orthorhombic SiS$_2$, P$_\text{Si}$ defect / r²SCAN+rVV10 with HSE06 band edges / ZPL for capture of a valence-band hole (initial charge state 0): 2.04 eV / relaxation energy for hole capture in charge state 0: 0.83 eV / avg. phonon energy (h⁺ capture at q = 0): 37 meV / lower bound on the Huang–Rhys factor S for hole capture in charge state 0: 22.1 / classical energy barrier for hole capture by multiphonon emission at charge 0: 0.45 eV / PL peak position for radiative hole capture by the 0 charge state: 1.22 eV
zinc-blende ZnS (F$\bar{4}$3m), Cu$_\text{Zn}$ defect / r²SCAN with HSE06 band edges (remark: further charges may be stable) / zero-phonon line energy E$_{ZPL}$ for capture of an electron by the defect with charge 0: 1.86 eV / lattice reorganization energy λ (e⁻ capture, initial q = 0): 0.24 eV / ⟨ħω⟩ (e⁻ capture, initial q = 0): 26 meV / lower bound on the electron–phonon coupling strength (Huang–Rhys S) for electron capture at defect charge 0: 9.4 / classical NMP barrier (e⁻ capture, initial charge state 0): 2.68 eV / emission peak energy for radiative electron capture in charge state 0: 1.62 eV